Within AK13, GeK$_3$Se$_3$ (space group C2/m) is found to have a calculated VBM–CBM gap of 2.73 eV.
Within r²SCAN+U shifted to the HSE06 gap, PaHfMoO6 (space group P-31c) is found to have a long-wavelength refractive index of 2.21, a high-frequency dielectric constant of 4.87, a refractive index n (λ = 589 nm) of 2.28, a zero-frequency electronic birefringence Δn(0) of 0.182, a birefringence (λ = 589 nm) of 0.198 and an Abbe no. of 20.
The (010) surface of ThSiO4 (space group P21/c) was studied in r2SCAN, where its surface energy σ equals 0.91 J/m².
Be2Sn2AsP3 (space group C2) was studied in r2SCAN, where its energy separation ΔE to the next valence band equals 0.05 eV.
Ag$_2$AlCu (space group I4/mmm) (on the lattice of CuAg2In) was studied in optB88-vdW, where its electronic density of states near the Fermi level (within about 0.2 eV) equals 0.332 states/eV per atom and its average v$_F$ equals 10.63 10⁵ m/s.
Sc2Ag (space group Cmcm) was studied in r2SCAN, where its interband imaginary permittivity ε″ at 0.5 eV equals 54, its interband imaginary permittivity ε″ at 0.75 eV equals 42, its interband imaginary permittivity ε″ at 1 eV equals 29, its interband imaginary permittivity ε″ at 1.25 eV equals 19, its interband imaginary permittivity ε″ at 1.5 eV equals 17 and its interband imaginary permittivity ε″ at 2 eV equals 14.
MgSn2O3 (space group Pnma) was studied in HSE06 + spin-orbit coupling, where its intrinsic Seebeck coefficient at 900 K equals -195 μV K⁻¹.
Lithium incorporated on the strontium sublattice in CN$_2$OSr$_2$ (space group R-3m) was studied in r²SCAN with HSE06 band edges (remark: further charges may be stable), where its emission linewidth at 300 K for electron capture by the 0 charge state equals 0.54 eV.
P-4m2 InGaSb2(100) [zincblende (110)] on I41/amd HfSiO4(101) was studied in r²SCAN+rVV10, where its interface separation energy equals 0.55 J/m², its minimum interfacial distance equals 2.34 Å and its interface dipole equals 0.82 eV.
Fe$_2$Sb$_3$Te (space group Pm) was studied in r2SCAN, where its elastic constant C$_{11}$ equals 163 GPa, its elastic constant C$_{12}$ equals 67.1 GPa, its elastic constant C$_{13}$ equals 37.7 GPa, its elastic constant C$_{22}$ equals 71.7 GPa, its elastic constant C$_{23}$ equals 18.4 GPa and its elastic constant C$_{33}$ equals 207 GPa.
Within r2SCAN, LuTc$_2$ Laves phase is found to have a V$_{zz}$(Lu) of 0.81 ×10²¹ V/m², a η of the EFG at Lu of 0.00, a magnitude of the Lu quadrupole coupling constant of 68.0 MHz and a Lu NQR frequency ν$_{NQR}$ (highest line) of 14.6 MHz.
pyrite-type S$_2$Zn was studied in r²SCAN + spin-orbit coupling, where its spin splitting of the valence band equals 0.00 meV, its linear spin-splitting coefficient for holes equals 0.00 eV Å, its CB spin splitting equals 0.00 meV and its SOC-induced spin-splitting parameter α (conduction band) equals 0.00 eV Å.
A vacant germanium site adjacent to interstitial hydrogen in tetragonal GeO$_2$ was studied in HSE06 (remark: v_Ge–H_i can rearrange into a lower defect), where its metastable charge-state transition level (−1/−2) referenced to the VBM equals 1.28 eV and its metastable charge-state transition level (−1/−2) under the CBM equals 2.46 eV.
Ga$_4$Rh$_5$Sn (space group P4/mmm) was studied in r2SCAN, where its ratio of absorption cross-section to particle volume for a small sphere suspended in water at wavelengths of 400 to 700 nm equals 16 μm²/μm³ and its ratio of absorption cross-section to particle volume for a small sphere suspended in water at wavelengths of 700 to 1350 nm equals 6.4 μm²/μm³.
Within r2SCAN, InIrY$_4$ (space group F-43m) is found to have an elastic constant C$_{11}$ of 115 GPa, an elastic constant C$_{12}$ of 44.3 GPa and an elastic constant C$_{44}$ of 29.5 GPa.
BaCaLa2O5 (space group Immm) was studied in r²SCAN+D3(BJ)-ATM, where its lowest zone-center optical phonon frequency (negative if imaginary) equals -149.0 cm⁻¹, its ε$_∞$ (isotropic average) equals 4.185 and its mean long-wavelength refractive index equals 2.046.
Na$_2$PuS$_4$Sn (space group P2/m) was studied in r2SCAN, where its electron occupation of the 3p subshell per sulfur atom equals 4.7 and its E$_F$-referenced center of mass of the occupied S 3p partial DOS equals -2.98 eV.
Within HSE06, FeH$_7$Na$_3$ (space group P4$_2$/mnm) is found to have a calculated min. direct gap of 3.88 eV and a calculated band-gap energy (incl. SOC) of 3.88 eV.
Within r2SCAN, MnCo5Ga4 (space group P4/mmm) is found to have a Mn 3d PDOS at E$_F$ (states/eV/Mn atom) of 0.32, a Co 3d PDOS at E$_F$ (states/eV/Co atom) of 0.47, a Ga 4s PDOS at E$_F$ (states/eV/Ga atom) of 0.009 and a Ga 4p PDOS at E$_F$ (states/eV/Ga atom) of 0.12.
Holes in Cs6OCl4 (space group R-3c) was studied in HSE06 + spin-orbit coupling (remark: The holes are so heavy that they may hop rather than move in bands, which the calculation assumes), where its max. power factor/τ (T = 300 K) equals 3.6 ×10¹⁰ W/(m K² s), its max. power factor/τ (T = 600 K) equals 2.1 ×10¹⁰ W/(m K² s) and its max. power factor/τ (T = 900 K) equals 1.4 ×10¹⁰ W/(m K² s).
Within r²SCAN with HSE06 band edges, Pb vacancy in Rb2Li14Pb3O14 (space group Immm) (site 4i at 0 0 0.23, in the growth that favours it most) is found to have a ΔE$_f$(q = +3) with the Fermi energy at the VBM of 3.09 eV, a ΔE$_f$(q = +2) with the Fermi energy at the VBM of 3.16 eV, a ΔE$_f$(q = +1) with the Fermi energy at the VBM of 4.14 eV, a ΔE$_f$(q = 0) with the Fermi energy at the VBM of 5.49 eV, a ΔE$_f$(q = -1) with the Fermi energy at the VBM of 7.39 eV and a ΔE$_f$(q = -2) with the Fermi energy at the VBM of 9.54 eV.
In the lab, InP (F-43m) shows a band gap of 1.42 eV (zincblende, direct). zinc-blende InP (space group F-43m) was studied in MS2, where its calculated largest energy gap near the Fermi level equals 0.996 eV and its calculated highest occupied to lowest unoccupied eigenvalue gap equals 0.996 eV.
Within r²SCAN+rVV10, OY$_4$ (space group C2/c) is found to have a ρ$_{calc}$ of 4.28 g/cm3.
ScPt2In (space group P4/mmm) was studied in r2SCAN, where its interband imaginary permittivity ε″ at 0.5 eV equals 26, its interband imaginary permittivity ε″ at 0.75 eV equals 25, its interband imaginary permittivity ε″ at 1 eV equals 13, its interband imaginary permittivity ε″ at 1.25 eV equals 11, its interband imaginary permittivity ε″ at 1.5 eV equals 26 and its interband imaginary permittivity ε″ at 2 eV equals 25.
Within HSE06, F$_6$HgNi$_2$ (space group P-31m) is found to have a calculated VBM–CBM gap of 3.68 eV.
RuSb$_4$ (space group C2/c) was studied in r²SCAN+rVV10, where its interband absorption onset energy equals 0.41 eV, its solar absorptance α$_s$ (opaque) equals 50 %, its T$_{lum}$ (film thickness 10 nm) equals 18 %, its spectral width of the hyperbolic regime equals 0.00 eV and its average imaginary part of the interband relative permittivity (800–2500 nm) equals 11.
Ba$_2$CdO$_6$Re (space group Fm-3m) was studied in r2SCAN, where its density-of-states mass of conduction electrons equals 5.2 m_0, its effective density of states at the conduction band edge at 300 K equals 3e+20 cm⁻³, its CB1–CB2 separation within the CBM spin channel equals 0.07 eV, its separation between the spin-up and spin-down conduction band minima equals 0.26 eV, its effective mass of holes equals 5.6 m_0 and its m$_h$* (DOS) equals 11 m_0.
glassy Te$_{0.54}$Ga$_{0.26}$Sb$_{0.2}$ was studied in r²SCAN+rVV10 (remark: a learned potential made the glass; its conductivities tend to be high), where its 300 K min. thermal conductivity (Cahill-Pohl) equals 0.28 W m-1 K-1, its Cahill minimum lattice thermal conductivity κ$_{min}$ at high temperature equals 0.28 W m-1 K-1, its longitudinal elastic wave speed equals 2.49 km s⁻¹ and its transverse elastic wave velocity equals 1.39 km s⁻¹.
Within WC, Ir$_3$Pt$_5$ (space group P4/mmm) (remark: doubtful) is found to have an electronic density of states near the Fermi level (within about 0.2 eV) of 1.623 states/eV per atom.
Electrons in Ba2SrWO6 (space group R-3) was studied in HSE06 + spin-orbit coupling, where its max. power factor/τ (T = 300 K) equals 14 ×10¹⁰ W/(m K² s), its max. power factor/τ (T = 600 K) equals 35 ×10¹⁰ W/(m K² s) and its max. power factor/τ (T = 900 K) equals 50 ×10¹⁰ W/(m K² s).
Within r2SCAN, Ga$_2$MoTi$_5$ (space group P-4m2) is found to have a d ln M/d ln V of 3.23 and a B of 136 GPa.
alpha-Na$_2$O$_3$Pt was studied in r2SCAN, where its Na RMS displacement per axis at 298 K equals 0.095 Å, its Pt RMS displacement per axis at 298 K equals 0.056 Å and its O RMS displacement per axis at 298 K equals 0.074 Å.